Calculated properties

## Na2Ba2UO2S4 in #2, +1.2% axial strain in the [001] direction
HSE results
longest distance from O to its first shell of neighbours: 1.850 Å